Simulation summary

Q: What does PBE0 give for the F(O)–In(Sn) center in tetragonal rutile tin dioxide?
A: The (0/+1) charge transition level above the VBM is 0.63 eV.

Q: What does HSE give for In(Li) in ferroelectric lithium niobate (remark: further charges may be stable)?
A: The (+1/+2) charge transition level above the VBM is 4.33 eV and the (+1/+2) charge transition level below the CBM is 0.80 eV.

Q: What does r2SCAN with HSE06 band edges give for Co on Mo's site in ErMoO4F [P21/c] (remark: 4f levels left out)?
A: The (0/+1) charge transition level above the VBM is 1.38 eV, the (0/+1) charge transition level below the CBM is 3.86 eV, the (-1/0) charge transition level above the VBM is 2.23 eV, the (-1/0) charge transition level below the CBM is 3.00 eV, the (-2/-1) charge transition level above the VBM is 2.93 eV and the (-2/-1) charge transition level below the CBM is 2.30 eV.

Task: estimate the HSE result for Cd on Na's site in NaCdAs [Pnma].
Answer: (0/+1) charge transition level above the VBM 0.23 eV and (0/+1) charge transition level below the CBM 0.00 eV